Computed values

compound  symmetry  system  functional  remark  result
Ta(110)/Pt(111) interface  -  -  r²SCAN+rVV10  -  W$_{sep}$ 6.10 J m⁻²; shortest distance across the interface 2.48 angstrom; contact potential -0.97 eV
monoclinic bismuth titanate  -  neutral Bi vacancy, 2a position, fractional coordinates 0.45, 0.25, 0.74, bismuth-rich environment  r²SCAN  -  formation energy 5.87 eV
Au1 Sb2 Sn1  Cmmm, #65  -  r²SCAN+rVV10  -  enthalpy of formation 0.00 eV per atom
SrPbHf2S4O2  Imm2  -  GGA-PBEsol  -  density ρ 6.686 g/cm^3; average nearest-neighbour interatomic distance 2.321 angstrom; a-axis length 7.223 angstrom; b 7.859 angstrom; c lattice constant 7.107 angstrom; mean nearest-neighbour (NN) distance of oxygen for a coordination number of 2 2.010 angstrom
In1 Mn1 Te3 Ti1  P2$_{1}$/m, #11  -  r²SCAN+rVV10  -  V$_{zz}$(Mn) 2.96 ×10²¹ V/m²; Mn quadrupolar asymmetry parameter η$_{Q}$ 0.04; Mn quadrupolar coupling magnitude 23.6 MHz; maximum manganese nuclear quadrupole resonance (NQR) frequency 7.08 MHz; V$_{zz}$(In) 1.74 ×10²¹ V/m²; In quadrupolar asymmetry parameter η$_{Q}$ 0.84
cubic TaN(100)/LiTl(100) interface  -  -  r²SCAN+rVV10  -  W$_{sep}$ 1.17 J m⁻²; shortest distance across the interface 2.01 angstrom; contact potential 0.53 eV
Cd1 Hg4 S1 Se1 Te3  Pm, #6  -  HSE  doubtful: it includes the strain energy of another functional's geometry  energy of mixing ΔE$_{mix}$ (reference states: CdHg$_{4}$Se$_{2}$Te$_{3}$ and CdHg$_{4}$S$_{2}$Te$_{3}$, both in space group R3m) 0.162 meV per atom
Au3 Fr1 K2 Sb2  R$\bar{3}$m, #166  -  r²SCAN+rVV10  -  average electron effective mass 0.24 mₑ
C$_{14}$H$_{14}$Cl$_{2}$N$_{4}$Zn  P2$_{1}$, #4  -  r²SCAN+rVV10  -  linear pressure coefficient of E$_{g}$ -115 meV/GPa; computed change in band gap per unit volumetric strain 1.54 eV; computed change in the smallest direct energy gap per unit volumetric strain 1.56 eV; bulk modulus 13.5 GPa
Co1 Ir1 Sr1  Imma, #74  -  GGA-PBEsol  -  total magnetic moment per atom 0.47 μ_B/atom
Cr1 Fe4 Pt18 V1  I4/mmm, #139  -  r²SCAN  not the ground state  average DOS within approximately ±0.4 eV of the Fermi level 0.807 states/eV per atom; DOS spin polarization near E$_{F}$ -1.45 %; frequency of the highest optical mode at Γ in the computed cell 220.9 1/cm; largest on-site spin moment 3.616 μB; energy of mixing ΔE$_{mix}$ (reference states: VFe$_{2}$Pt$_{9}$ and CrFe$_{2}$Pt$_{9}$, both in space group P4/mmm) 0.647 meV per atom
C$_{11}$H$_{11}$NO$_{4}$  P2$_{1}$, #4  -  r²SCAN+rVV10  -  computed band gap 4.67 eV